Computed values

Within r2SCAN, Fe3Al [#123] is found to have an elastic modulus c11 of 179 GPa, an elastic modulus c12 of 174 GPa, an elastic modulus c13 of 103 GPa, an elastic modulus c33 of 241 GPa, an elastic modulus c44 of 93.6 GPa and an elastic modulus c66 of 131 GPa.

Within PBE0-1/3, Li4CdN2 [#12] (+2.4% biaxial strain in the (0001) plane, other dimensions held) is found to have a theoretical E_g (direct) of 3.705 eV and a median photon energy of the optical transitions of 6.553 eV.

Within r2SCAN, Sc2Ir3Si [#194] is found to have a density of states at the Fermi level of 0.50 per eV per atom.

Within r2SCAN, MgRhIrIn [#216] is found to have a ⟨q_Bader⟩(Mg) of 1.62 e, a ⟨q_Bader⟩(Rh) of -0.86 e, a ⟨q_Bader⟩(Ir) of -1.44 e and a ⟨q_Bader⟩(In) of 0.68 e.

The (010) surface of ZnMn3O4 [Pmm2] was studied in r2SCAN+U, where its E_surf equals 1.1 J/m².

Within DD-RSH-CAM, Ta at the Zn position (Ta_Zn) in cubic ZnSe is found to have a full width at half maximum of the emission band at 300 K for electron capture at charge +2 of 0.32 eV.

Within r2SCAN with HSE06's shift, a-Al22.8Y21.9O31.5N23.8 (remark: a learned potential made the glass) is found to have a theoretical Tauc gap of 3.768 eV and a RI at 633 nm of 2.091.

CeP2S6 [P42/m] was studied in r2SCAN+rVV10, where its average electron effective mass equals 47.00 mₑ.

A K interstitial defect (K_i) in wurtzite GaN was studied in HSE06, where its (+1/0) level's depth below the conduction band minimum equals 0.03 eV.

Within r2SCAN, Ag2RhF8 [#12] is found to have an elastic modulus c11 of 97.9 GPa, an elastic modulus c12 of 4.3 GPa, an elastic modulus c13 of 27.1 GPa, an elastic modulus c22 of 86.8 GPa, an elastic modulus c23 of 40.0 GPa and an elastic modulus c33 of 81.1 GPa.

Within r2SCAN+rVV10, Ba3SrBi2S [#71] is found to have an electron effective mass along [010] of 0.20 mₑ, a m_e*[100] of 0.27 mₑ and a c-axis electron effective mass of 1.0 mₑ.

Rb2TaPo3O12 [#166] was studied in r2SCAN, where its n(O 2p) per atom summed over filled states equals 4.9 and its occupied O 2p band centre relative to E_F equals -3.08 eV.

YCo3B2 [#191] was studied in r2SCAN, where its main component V_zz of the EFG tensor at Y equals 15.8 ×10²¹ V/m², its EFG asymmetry parameter η at the Y site equals 0.00, its main component V_zz of the EFG tensor at Co equals 3.92 ×10²¹ V/m², its EFG asymmetry parameter η at the Co site equals 0.87, its absolute value of the nuclear quadrupole coupling constant of cobalt equals 39.8 MHz and its highest NQR transition frequency for Co equals 7.83 MHz.

Within r2SCAN, Ag4ZrF10 [I4/m] is found to have a local magnetic moment on Ag of 0.34 μB.

Ag3RuI2F6 [#12] was studied in r2SCAN, where its Ru-site μ_spin magnitude (incl. SOC) equals 1.56 μB.

LiFePO4 [#62] was studied in r2SCAN+U, where its P–O nearest-neighbor distance equals 1.52 Å, its Fe–O nearest-neighbor distance equals 2.06 Å and its Li–O nearest-neighbor distance equals 2.08 Å.

Within r2SCAN, a neutral Al vacancy in TiCoAl [I4mm] (27-atom cell, from the pure elements) is found to have a defect formation energy of 3.0 eV.

Within PBEsol+SOC, FeCoGa [#107] is found to have an electronic density of states near the Fermi level (within about 0.2 eV) of 0.702 states/eV per atom, a max. atomic spin moment m_s of 2.216 μB and a maximum on-site orbital magnetic moment (absolute value) of 0.054 μB.

Zr3CuAl3Sn2 [#189] was studied in PET-MAD-S 1.6 (machine-learned potential), where its lowest optical phonon frequency at Γ (imaginary shown as negative) equals 84.37 cm^-1.

Within r2SCAN, amorphous Co73Zr15B12 (remark: a learned potential made the glass) is found to have a volumetric mass density of 8.11 g/cm³.

The 119Sn Mössbauer spectrum of LaPd5Sn [#123] was studied in r2SCAN, where its isomer shift at Sn nuclei (CaSnO3 or SnO2 standard) equals 1.62 mm/s, its Sn Mössbauer ΔE_Q equals 0.22 mm/s, its main component V_zz of the EFG tensor at Sn equals -2.65 ×10²¹ V/m² and its EFG asymmetry parameter η at the Sn site equals 0.00.

Within r2SCAN+DMFT at 600 K with a fixed double counting, paramagnetic, with an assumed rate for phonons, D019 Ni3Sn (double counting: fixed, bands: r2scan, kelvin: 600) (remark: with mostly assumed scattering) is found to have a ρ_DMFT(600 K) of 36 uOhm cm and a Seebeck coefficient S at T = 600 K from dynamical mean-field theory of -44 μV/K.

Within PET-OMat-S (machine-learned potential), Mg6AgGa2 [#189] is found to have a lowest optical phonon frequency at Γ (imaginary shown as negative) of 62.93 cm^-1.

Within r2SCAN, Ca5V3O13 [#176] is found to have a Ca-projected ⟨ω_ph⟩ of 203 cm^-1, a V-projected ⟨ω_ph⟩ of 428 cm^-1 and an O-projected ⟨ω_ph⟩ of 410 cm^-1.

Within r2SCAN, BaCa2In6O12 [#174] is found to have a ⟨q_Bader⟩(Ba) of 1.56 e, a ⟨q_Bader⟩(Ca) of 1.58 e, a ⟨q_Bader⟩(In) of 1.91 e and a ⟨q_Bader⟩(O) of -1.35 e.

LiNp2F8 [#12] was studied in HSE06, where its theoretical band gap equals 0.3 eV.

Within r2SCAN+U, KHgCrF6 [#163] is found to have a ⟨q_Bader⟩(K) of 0.92 e, a ⟨q_Bader⟩(Hg) of 1.33 e, a ⟨q_Bader⟩(Cr) of 2.06 e and a ⟨q_Bader⟩(F) of -0.72 e.

amorphous germanium-arsenic-tellurium (15 at.% Ge, 34 at.% As and 51 at.% Te) was studied in HSE06 (remark: a learned potential made the glass), where its theoretical band gap (tail states excluded) equals 1.401 eV.

Within r2SCAN+rVV10, TlPbSnBr5 [#15] is found to have a mean Bader atomic volume of thallium of 33.8 Å³, a mean Bader atomic volume of lead of 25.8 Å³, a mean Bader atomic volume of tin of 25.2 Å³ and a mean Bader atomic volume of bromine of 38.9 Å³.

The (010) surface of Li2Nd2Ge3 [#63] (2 Li termination above Ge and, on the other side, Nd termination above 2 Ge) was studied in r2SCAN, where its surface energy γ̄ (mean of top and bottom surfaces) equals 1.22 J/m² and its mean tensile surface stress averaged over in-plane directions equals 0.6 N/m.

Electrons in SrNH [#62] was studied in r2SCAN + SOC, where its thermopower S with 1e+18 carriers/cm³ at 600 K equals -617 μV/K, its thermopower S with 1e+19 carriers/cm³ at 600 K equals -420 μV/K, its thermopower S with 1e+20 carriers/cm³ at 600 K equals -230 μV/K and its thermopower S with 1e+21 carriers/cm³ at 600 K equals -81 μV/K.

AlGaS2Te [#9] was studied in r2SCAN+D4, where its average electron effective mass equals 0.40 mₑ.